Computed values

ordered In₀.₁₂₅Ga₀.₈₇₅Sb (F4̄3m, cubic), Ga 2p3/2
functional: HSE06 hybrid DFT
binding energy relative to the valence band maximum: 1113.95 eV

SrPb₄Se₄S (Immm, orthorhombic), (100) plane strained biaxially by -3%
functional: PET-MAD-S 1.6 (machine-learned potential)
strain energy E_s: 15.51 meV/atom
mean biaxial stress (tension positive): -2.987 GPa